Simulation summary

Experiment gives SrBi2O4 (C2/m) a density of 7.392 g/cm³ (from XRD lattice parameters). When SrBi2O4 (I4/mmm) is calculated with r2SCAN+rVV10, the density is 7.76 g/cm³ and the atomisation energy per atom is 4.46 eV atom⁻¹.
When La2WO6 (I-42m) is calculated with r2SCAN (remark: without LO-TO splitting), the highest optical phonon frequency at Γ is 986 cm^-1.
We ran WC on InAl2PAs2 (P3m1) (uniaxial [1-100] strain of -2.25%, laterally clamped) and found that its computed VBM–CBM gap is 0.63 eV.
We ran PBE0@PBE on BAlP2 (P3m1) and found that its computed lowest direct bandgap is 2.777 eV.
We ran r2SCAN on Ca4Mn3O9 (Cm) and found that its ΔEf is -2.67 eV atom⁻¹.
We ran PBE+D3 on an atomically thin sheet of Sb2Te3 (antimony tritelluride) and found that its IP is 5.04 eV.
When CoNi2H2 (P-3m1) (double counting: fixed, kelvin: 600) is calculated with PBEsol+DMFT at 600 K with a fixed double counting, the minimum of the magnetic-ion character at the VBM and at the CBM (DMFT, 0 if gapless or if the gap is set by a wide band) is 0.0 %.
We ran r2SCAN+U on FeCrO3 (Cmc21) and found that its volume per atom is 10.5 Å^3/atom.